Al4AuPt3Y2 (P-4m2) was studied in r²SCAN, where its hull distance equals 37 meV/atom, its cohesive energy equals 5.40 eV atom⁻¹, its N(E_F) equals 0.55 per eV per atom, its γ_band equals 13.0 mJ/(mol K²), its ρ_calc equals 9.53 g/cm³ and its formation energy with SOC equals -1.092 eV atom⁻¹.

LaSn3Se6 (P21/m) was studied in r2SCAN+rVV10, where its hull distance equals 73 meV/atom, its cohesive energy equals 3.95 eV atom⁻¹, its N(E_F) equals 0.28 per eV per atom, its γ_band equals 6.7 mJ/(mol K²), its ρ_calc equals 5.96 g/cm³ and its formation energy with SOC equals -0.866 eV atom⁻¹.

BaFeSi (Cmcm) was studied in r2SCAN+rVV10, where its hull distance equals 153 meV/atom, its cohesive energy equals 4.23 eV atom⁻¹, its N(E_F) equals 0.61 per eV per atom, its γ_band equals 4.32 mJ/(mol K²) and its ρ_calc equals 4.35 g/cm³.

Ti6RhGe2 (P-62m) was studied in r²SCAN, where its hull distance equals 72 meV/atom, its cohesive energy equals 5.19 eV atom⁻¹, its N(E_F) equals 0.58 per eV per atom, its γ_band equals 12.33 mJ/(mol K²) and its ρ_calc equals 6.08 g/cm³.

Cu3Se8 (R-3) was studied in r²SCAN, where its hull distance equals 76 meV/atom, its cohesive energy equals 2.94 eV atom⁻¹, its N(E_F) equals 0.77 per eV per atom, its γ_band equals 20.0 mJ/(mol K²) and its ρ_calc equals 6.02 g/cm³.

In2LiPd (Fm-3m) was studied in r²SCAN, where its hull distance equals 7 meV/atom, its cohesive energy equals 3.13 eV atom⁻¹, its N(E_F) equals 0.25 per eV per atom, its γ_band equals 2.32 mJ/(mol K²) and its ρ_calc equals 8.10 g/cm³.

Within r2SCAN+rVV10, Na2Ag3Cl8 (C2/m) is found to have a hull distance of 39 meV/atom, a cohesive energy of 2.73 eV atom⁻¹, a N(E_F) of 0.47 per eV per atom, a γ_band of 14.3 mJ/(mol K²) and a ρ_calc of 3.37 g/cm³.

Within r²SCAN, La3Mg3PtIn2 (P-62m) is found to have a hull distance of 36 meV/atom, a cohesive energy of 3.69 eV atom⁻¹, a N(E_F) of 0.97 per eV per atom, a γ_band of 20.52 mJ/(mol K²), a ρ_calc of 6.23 g/cm³ and a formation energy with SOC of -0.643 eV atom⁻¹.

InLa5Rh2 (I4/mcm) was studied in r²SCAN, where its hull distance equals 14 meV/atom, its cohesive energy equals 4.74 eV atom⁻¹, its N(E_F) equals 0.85 per eV per atom, its γ_band equals 16.00 mJ/(mol K²) and its ρ_calc equals 7.17 g/cm³.

Ca6RhBi2 (P-62m) was studied in r2SCAN+rVV10, where its hull distance equals 39 meV/atom, its cohesive energy equals 3.39 eV atom⁻¹, its N(E_F) equals 0.26 per eV per atom, its γ_band equals 5.58 mJ/(mol K²), its ρ_calc equals 4.68 g/cm³ and its formation energy with SOC equals -0.687 eV atom⁻¹.

Within r²SCAN, Ba2CuPt (P21/m) is found to have a hull distance of 68 meV/atom, a cohesive energy of 3.89 eV atom⁻¹, a N(E_F) of 0.58 per eV per atom, a γ_band of 5.52 mJ/(mol K²), a ρ_calc of 7.19 g/cm³ and a formation energy with SOC of -0.448 eV atom⁻¹.

Cu3OF5 (P21) was studied in r²SCAN, where its hull distance equals 77 meV/atom, its cohesive energy equals 3.64 eV atom⁻¹, its N(E_F) equals 0.13 per eV per atom, its γ_band equals 2.79 mJ/(mol K²) and its ρ_calc equals 5.18 g/cm³.

AgPdSb2Sr (P4/nmm) was studied in r²SCAN, where its hull distance equals 6 meV/atom, its cohesive energy equals 3.46 eV atom⁻¹, its N(E_F) equals 0.33 per eV per atom, its γ_band equals 3.85 mJ/(mol K²), its ρ_calc equals 7.35 g/cm³ and its formation energy with SOC equals -0.691 eV atom⁻¹.

LaRhCuGa2 (P4/nmm) was studied in r²SCAN, where its hull distance equals 43 meV/atom, its cohesive energy equals 4.44 eV atom⁻¹, its N(E_F) equals 0.74 per eV per atom, its γ_band equals 8.75 mJ/(mol K²) and its ρ_calc equals 7.91 g/cm³.

Within r²SCAN, FeRh5 (C2/m) is found to have a hull distance of 22 meV/atom, a cohesive energy of 5.37 eV atom⁻¹, a N(E_F) of 1.05 per eV per atom, a γ_band of 14.82 mJ/(mol K²) and a ρ_calc of 11.65 g/cm³.

Within r²SCAN, Au6In2Mn (P42/mnm) is found to have a hull distance of 66 meV/atom, a cohesive energy of 3.34 eV atom⁻¹, a N(E_F) of 0.33 per eV per atom, a γ_band of 7.02 mJ/(mol K²), a ρ_calc of 14.93 g/cm³ and a formation energy with SOC of -0.171 eV atom⁻¹.